DFT results

Compound; Symmetry; Functional; Result
Ge2 Pt1 Rh1; P2_1/m; DFT-r2SCAN; "unit cell volume (8 atoms) 125.9 Å³; volume per atom 15.74 Å³"
In1 O6 Sr2 V1; Fm-3m; DFT (LDA); unit cell volume (40 atoms) 490.6 Å³
MoCo4Al5; P4/mmm; DFT-r2SCAN; "unit cell volume 119.9 Å³; number of formula units Z 1"
C4 Ge1 Si3 Ta2; I-4m2; PET-OMat-S (machine-learned potential); "unit cell volume 275.5 Å³; number of formula units Z 2"
neodymium cuprate; Cmce; DFT-r2SCAN; "unit cell volume (Z = 4) 366.5 Å³; volume per atom 13.09 Å³"
La2NiO4; I4/mmm; PET-OMat-S (machine-learned potential); "unit cell volume 205.3 Å³; number of atoms in the cell 14"
O5 Sb1 Ta1; I4mm; DFT-PBE; "unit cell volume (Z = 2) 266.2 Å³; volume per atom 19.01 Å³"
wurtzite indium(III) arsenide; -; DFT (LDA); "unit cell volume (4 atoms) 110.6 Å³; volume per atom 27.64 Å³"